DFT results

Within r²SCAN, Zr16Co4As17 (P-3m1) is found to have a unit cell volume of 712.6 Å³ and a number of atoms in the cell of 37.
Within r²SCAN, WIr8Tl (Cmcm) is found to have a unit cell volume (Z = 8) of 1282 Å³.
Within PET-OMat-S (machine-learned potential), RuCoTiSi6 (I4mm) is found to have a conventional cell volume of 265.7 Å³, a number of atoms in the cell of 18 and a volume per atom of 14.76 Å³.
B2 RuAl was studied in LDA, where its cell volume equals 25.83 Å³, its number of atoms in the cell equals 2 and its volume per atom equals 12.91 Å³.
Cu5V2O10 (P21/c) was studied in r²SCAN, where its volume of the conventional unit cell equals 796.3 Å³ and its number of atoms in the cell equals 68.
Within r²SCAN, Na2ZnSiTe4 (I-4) is found to have a cell volume V of 525.4 Å³ and a number of formula units Z of 2.
Ge3ZrO8 (Cmmm) was studied in SevenNet-l3i5 (machine-learned potential), where its unit cell volume (Z = 2) equals 245.7 Å³.
B1 NaF was studied in PBEsol, at 300 K with vibrations, on the crystal relaxed again in that, where its conventional cell volume (8 atoms) equals 102.9 Å³.
Within LDA, ordered PbS0.5Se0.5 (R-3m) is found to have a cell volume V (hexagonal axes, 12 atoms) of 316.3 Å³ and a volume per atom of 26.35 Å³.
Within r²SCAN, K2MgO2 (Ibam) is found to have a volume of the conventional unit cell (Z = 4) of 336.6 Å³.
Within HSE06+D3, TaNb2Se6H3 (Cc) is found to have a unit cell volume of 800.7 Å³ and a number of atoms in the cell of 48.
Within r2SCAN+rVV10, Ra3As2S8 (P-3m1) is found to have a conventional cell volume (Z = 1) of 361.1 Å³ and a volume per atom of 27.78 Å³.
Rh3Cu2Ag2 (I4/mmm) was studied in PBEsol, where its unit cell volume (14 atoms) equals 193.5 Å³.
NaAu (Pm-3m) was studied in SCAN, where its unit cell volume (Z = 1) equals 40.42 Å³.
SiS2-type BeCl2 was studied in LDA, where its volume of the unit cell (12 atoms) equals 237.4 Å³ and its volume per atom equals 19.78 Å³.
Within r²SCAN, Cs2Be2Br3Cl3 (P1) is found to have a volume of the unit cell of 318.8 Å³ and a number of atoms in the cell of 10.
Ir5Ru (P4/mmm) was studied in PBEsol, where its volume of the conventional unit cell equals 83.58 Å³ and its number of formula units Z equals 1.
Within SevenNet-0 (machine-learned potential), TaVCN (P3m1) is found to have a volume of the unit cell (4 atoms) of 41.91 Å³.
CuBeGaSe3 (Cm) was studied in r²SCAN, where its unit cell volume equals 242.2 Å³, its number of formula units Z equals 2 and its volume per atom equals 20.18 Å³.
Within r2SCAN+rVV10, Sb2O3 (Fd-3m) is found to have a volume of the unit cell (Z = 16) of 1366 Å³ and a volume per atom of 17.08 Å³.
Mg2ZnGe (Cmcm) was studied in SevenNet-0 (machine-learned potential) (remark: doubtful: it relaxed to a cell whose proportions differ from the given one's by over 8%), where its volume of the conventional unit cell equals 302.0 Å³, its number of atoms in the cell equals 16 and its volume per atom equals 18.88 Å³.
Within PBEsol, NiAlSn (F-43m) is found to have a unit cell volume (Z = 4) of 203.1 Å³.
CGeSi6 (P3m1) was studied in PET-MAD-S 1.6 (machine-learned potential), where its volume of the conventional unit cell equals 142.8 Å³ and its number of atoms in the cell equals 8.
AgCuAl (P3m1) was studied in EAM (force field), where its volume of the conventional unit cell equals 46.09 Å³ and its number of atoms in the cell equals 3.
Within r²SCAN, HgBeS2 (I-42d) is found to have a conventional cell volume (Z = 4) of 307.4 Å³.
KLiWO4 (P63) was studied in r2SCAN+rVV10, where its unit cell volume equals 236.7 Å³, its number of atoms in the cell equals 14 and its volume per atom equals 16.91 Å³.
Within HSE06, HfTaNiSi3 (Amm2) is found to have a volume of the unit cell (Z = 2) of 182.6 Å³ and a volume per atom of 15.22 Å³.
Within r2SCAN+rVV10, GaGeTe (R-3m) is found to have a conventional cell volume (hexagonal axes, 18 atoms) of 499.1 Å³.
Within r²SCAN, Ba3Pd2 (R-3c) is found to have a unit-cell volume (hexagonal axes, 30 atoms) of 1202 Å³.
Within r²SCAN, Ba7Al3N2 (P2/m) is found to have a volume of the unit cell of 410.2 Å³, a number of formula units Z of 1 and a volume per atom of 34.18 Å³.
Within r²SCAN, Mn3Ir (Fm-3m) is found to have a volume of the conventional unit cell (Z = 4) of 235.9 Å³.
Within PBEsol, TaNb7Pt4 (I4mm) is found to have a volume of the conventional unit cell of 403.7 Å³, a number of formula units Z of 2 and a volume per atom of 16.82 Å³.